Computed values

## Tl2GdCa (1 0 0) (space group P4/mmm)
RPBE results
RPBE molecular adsorption energy of N2: -0.65 eV

## Al8Fe9Y2 (0001) (space group R-3m)
RPBE results
RPBE molecular adsorption energy of N2: -1.03 eV